First-principles data

| Crystal | Symmetry | Functional | Remark | Formation energy referenced to the C2/m phases of V2Au and Nb2Au [meV per atom] |
|---|---|---|---|---|
| Nb5V3Au4 | P1 | HSE06 | doubtful: the cell and its end members may not have kept one structure | 9.911 |